At the r²SCAN with the coupling to phonons level, the scandium titanium nitride ScTiN2 (R-3m) (spin-orbit: if heavy) shows a linear specific heat coefficient γ_el (r2SCAN, incl. any SOC correction) of 4.50 mJ/(mol K²).

According to Eliashberg theory (on r²SCAN's linear response, with PBEsol's spin-orbit correction), intermetallic HfZrRu2 (Fm-3m) has a linear specific heat coefficient γ_el (r2SCAN, incl. any SOC correction) of 2.15 mJ/(mol K²), an anisotropic Migdal–Eliashberg critical temperature T_c (r²SCAN, SOC-corrected where applicable) of 0.0 K, an electron-phonon coupling parameter λ_el-ph of 0.13, a T_c (isotropic Migdal–Eliashberg) of 0.0 K, a r2SCAN λ⟨ω²⟩ with spin-orbit correction where applied of 62 meV² and a logarithmic average phonon frequency ω_log in r2SCAN, including any spin-orbit correction of 20.1 meV.

According to r²SCAN with the coupling to phonons, intermetallic BaPdCd2 (Cmcm) has a linear specific heat coefficient γ_el (r2SCAN, incl. any SOC correction) of 6.74 mJ/(mol K²).

According to r²SCAN with the coupling to phonons, the lithium palladium hydride Li2Pd2H3 (P4/mmm) (spin-orbit: if heavy) has a linear specific heat coefficient γ_el (r2SCAN, incl. any SOC correction) of 4.27 mJ/(mol K²).

According to r²SCAN with the coupling to phonons, intermetallic Sc2Rh3In (P-3m1) has a linear specific heat coefficient γ_el (r2SCAN, incl. any SOC correction) of 2.76 mJ/(mol K²).

According to Eliashberg theory (on r²SCAN's linear response, with PBEsol's spin-orbit correction), PtB (R-3m) has a linear specific heat coefficient γ_el (r2SCAN, incl. any SOC correction) of 0.90 mJ/(mol K²), an anisotropic Migdal–Eliashberg critical temperature T_c (r²SCAN, SOC-corrected where applicable) of 0.0 K, an electron-phonon coupling parameter λ_el-ph of 0.24, a superconducting critical temperature T_c (isotropic Migdal–Eliashberg, r2SCAN, with any spin–orbit coupling correction) of 0.0 K, a r2SCAN λ⟨ω²⟩ with spin-orbit correction where applied of 193 meV² and a logarithmically averaged phonon energy ħω_log of 13.0 meV.

According to r²SCAN with the coupling to phonons, CuTi2BSe2 (P3m1) (spin-orbit: if heavy) has a linear specific heat coefficient γ_el (r2SCAN, incl. any SOC correction) of 5.21 mJ/(mol K²).